Calculated properties

compound	symmetry	method	result
hexagonal GeN₂Zn	P6̄m2	LDA	unit-cell volume (Z = 1) 49.18 Å³; volume per atom 12.30 Å³
Sr3Mg3N4	P2/m	PET-OMat-S (machine-learned potential)	unit-cell volume 186.6 Å³; number of formula units Z 1
brownmillerite Mn₂O₅Sr₂	Ima2	r²SCAN+U	unit-cell volume 481.3 Å³; number of atoms in the cell 36; volume per atom 13.37 Å³
tetragonal O₂Zr	P4₂/nmc	AM05	unit-cell volume (Z = 2) 67.17 Å³
rhombohedral B₄PSb₃	R3m	r²SCAN	unit-cell volume (hexagonal axes) 395.3 Å³; number of atoms in the cell 24
trigonal Be₂Ni	P3̄m1	GGA-PBEsol	unit-cell volume 25.32 Å³; number of atoms in the cell 3
cubic Br₂Ca	Fm3̄m	revTPSS	unit-cell volume 365.3 Å³; number of atoms in the cell 12
orthorhombic RuSi₂Zr₂	Immm	PET-OMat-S (machine-learned potential)	unit-cell volume 168.5 Å³; number of formula units Z 2
InGa2P3	P3m1	GFN1-xTB (tight binding)	unit-cell volume 140.7 Å³; number of formula units Z 1
hexagonal InN	P6̄m2	GFN1-xTB (tight binding)	unit-cell volume 30.50 Å³; number of formula units Z 1; volume per atom 15.25 Å³
cubic PRhRu	F4̄3m	optB88-vdW	unit-cell volume (Z = 4) 173.8 Å³
CaIr2Pb7	I4/mmm	PET-OMat-S (machine-learned potential)	unit-cell volume (Z = 2) 538.8 Å³; volume per atom 26.94 Å³
orthorhombic BaHgSe₂	Pmc2₁	SCAN	unit-cell volume (Z = 4) 505.1 Å³
fergusonite YNbO4	C2/c	r²SCAN	unit-cell volume 295.7 Å³; number of atoms in the cell 24
trigonal Na₂O	P3̄m1	rev-vdW-DF2	unit-cell volume 55.05 Å³; number of atoms in the cell 3
zircon (O₄SiZr)	-	GGA-PBEsol	unit-cell volume 261.9 Å³; number of atoms in the cell 24; volume per atom 10.91 Å³
trigonal AlGaP₂	P3m1	LDA	unit-cell volume 158.6 Å³; number of formula units Z 2
orthorhombic AsGaInSb	Pmm2	GGA-PBE	unit-cell volume 119.0 Å³; number of formula units Z 1; volume per atom 29.74 Å³
tetragonal C₂VZr	P4/mmm	GGA-PBEsol	unit-cell volume (4 atoms) 43.33 Å³; volume per atom 10.83 Å³
rhombohedral Ba₂GeC₃H₂	R3̄m	r²SCAN	unit-cell volume (hexagonal axes) 872.2 Å³; number of formula units Z 6; volume per atom 18.17 Å³
hexagonal ScSi₆Th₃	P6/mmm	r²SCAN	unit-cell volume 223.8 Å³; number of atoms in the cell 10; volume per atom 22.38 Å³
trigonal Hg₃Se₄Zn	P3m1	PET-OMAD-S (machine-learned potential)	unit-cell volume 217.1 Å³; number of formula units Z 1
monoclinic CoGe₃Pt₃Si	Pm	PET-OMat-S (machine-learned potential)	unit-cell volume (8 atoms) 124.3 Å³
Sc4SbS3	P63/mmc	r²SCAN+rVV10	unit-cell volume (Z = 2) 306.7 Å³